DFT results

a-Si-Al-P-O (cation ratio Si:Al:P = 51:38:11) | r²SCAN+rVV10 (remark: a learned potential made the glass) | Cahill-Pohl minimum thermal conductivity at 300 K: 1.2 W/(m K) | Cahill-Pohl minimum thermal conductivity at high temperature: 1.4 W/(m K) | longitudinal speed of sound: 6.38 km/s | transverse speed of sound: 3.71 km/s